Formula & Symmetry & Method & Result \\
\hline
tetragonal CsAuBr2I & I4/mmm, tetragonal & DFT-PBEsol & formation energy from the elements -0.97 eV per atom \\
Cs$_{2}$PdBi$_{2}$ intermetallic & Cmcm & r2SCAN shifted to the HSE06 gap + spin-orbit coupling & calculated optical absorption onset relative to E$_{g}$ 0.23 eV; photon energy at which the direct absorption coefficient reaches 10 μm⁻¹ 1.29 eV; absorption coefficient at 589 nm from direct transitions 40 per μm; ideal solar cell efficiency for a 0.5 μm thick absorber with direct absorption only 24.6 % \\